Compound  Symmetry  Theory  Result
CsY2TlSe4  #187  PBEsol  C13 26.61 GPa; C33 78.11 GPa; C44 24.63 GPa; VRH Poisson's ratio 0.263; longitudinal sound velocity vl (polycrystalline) 3.520 km/s; isotropic aggregate VS 1.996 km/s
Sc4HfTaCo6  #139  r2SCAN  C13 67.34 GPa; C33 226.5 GPa; C44 70.67 GPa; maximum local spin moment 1.224 μ_B; VRH Poisson's ratio 0.248; longitudinal sound velocity vl (polycrystalline) 5.333 km/s
Li2BaSe2  #164  PBEsol  C13 24.18 GPa; C33 75.22 GPa; C44 26.77 GPa; VRH Poisson's ratio 0.235; longitudinal sound velocity vl (polycrystalline) 4.019 km/s; isotropic aggregate VS 2.364 km/s
Ba4SbTe2Cl  #139  PBEsol  C13 7.92 GPa; C33 60.48 GPa; C44 10.41 GPa; VRH Poisson's ratio 0.256; longitudinal sound velocity vl (polycrystalline) 3.221 km/s; isotropic aggregate VS 1.844 km/s
SrPd2Al  #166  PBEsol  C13 36.63 GPa; C33 77.33 GPa; C44 20.35 GPa; VRH Poisson's ratio 0.308; longitudinal sound velocity vl (polycrystalline) 3.956 km/s; isotropic aggregate VS 2.082 km/s
HfZrCdAg  #99  PBEsol  C13 98.95 GPa; C33 131.4 GPa; C44 71.51 GPa; directionally averaged bare plasma frequency 4.062 eV; free-carrier plasma energy in the ab plane 3.986 eV; ħω_p,c 4.210 eV
Ag2TeBr6  #148  HSE06+D3(BJ)  C13 12.49 GPa; C33 26.43 GPa; C44 8.32 GPa; VRH Poisson's ratio 0.312
Ta2Ir2AlSb  #122  PBEsol  C13 151.8 GPa; C33 290.8 GPa; C44 92.78 GPa; VRH Poisson's ratio 0.317; longitudinal sound velocity vl (polycrystalline) 4.843 km/s; isotropic aggregate VS 2.508 km/s